Calculated properties

formula & symmetry & system & functional & remark & result & experimental value \\
\hline
Sr$_{2}$RhC$_{2}$ & P$\bar{3}$m1, no. 164 & - & DFT (r2SCAN) & - & DOS(E$_{F}$) 0.56 per eV per atom & - \\
In2Se2S & C2/m & Mg on In's site, site 4i at 0.34 0 -0.0 & r2SCAN+rVV10 with HSE06 band edges & further charges may be stable; The perfect crystal gains by a distortion that a defect or a carrier set off in another calculation, so it is probably unstable at 0 K, and these numbers are for the undistorted form & unpaired-spin count for q = +3 0.00; unpaired-spin count for q = 0 1; unpaired-spin count for q = -1 0.00 & - \\
TaIr & Cmcm & - & DFT-PBEsol & - & formation energy -0.6 eV atom⁻¹ & - \\
Ti$_{9}$O$_{17}$ & Cm, no. 8 & - & DFT (r2SCAN) & - & magnetic moment per atom 0.1 Bohr magnetons per atom & - \\
AlGa$_{3}$TiO$_{8}$ & Cm, no. 8 & - & DFT-PBEsol & - & formation energy -2.4 eV atom⁻¹ & - \\
IrAg$_{7}$ & Fm$\bar{3}$m, no. 225 & - & DFT (LDA) & - & min. optical phonon freq. at Γ (imag. as negative) 84.22 1/cm & - \\
TaW$_{3}$ & P4/mmm, no. 123 & - & DFT (r2SCAN) & - & Ta 5d orbital occupancy per atom 4.0; tantalum 5d band centre (filled states only, Fermi level at zero) -2.51 eV; W 5d orbital occupancy per atom 4.9; tungsten 5d band centre (filled states only, Fermi level at zero) -2.62 eV & - \\
3R-AgScO$_{2}$ & - & - & r2SCAN shifted to the HSE06 gap & - & RI (long-wavelength limit) 2.22; optical permittivity ε$_{opt}$ 4.94; optical constant n at 589 nm 2.31; birefringence in the long-wavelength limit 0.096; birefringence at 589 nm 0.125; reciprocal dispersive power 18 & - \\
ZnNi2O4 & I41/a & - & r2SCAN+U & - & magnetization 0.34 T & - \\
15R-SiC & - & temp. 300 K & DFT (r2SCAN) & - & lattice thermal conductivity along the a axis 400 W m⁻¹ K⁻¹; b-direction phonon thermal conductivity k$_{ph}$ 400 W m⁻¹ K⁻¹; c-axis phonon thermal conductivity k$_{ph}$ 320 W m⁻¹ K⁻¹ & SiC (6H, P63mc): thermal conductivity 490 W/(m K) (single crystal, in the basal plane, 300 K, high purity), thermal conductivity 273 W/(m K) (single crystal, along c, 300 K, semi-insulating) \\
Na3ZrV2Se6 & C2/m & - & DFT (r2SCAN) & - & VB1–VB2 splitting in the spin channel of the VBM 0.00 eV & - \\
Cs$_{3}$PmTm$_{2}$S$_{6}$ & C2/m, no. 12 & - & r2SCAN+rVV10 & - & closest Tm–S contact distance 2.73 Å; closest Pm–S contact distance 2.82 Å; closest Cs–S contact distance 3.41 Å & - \\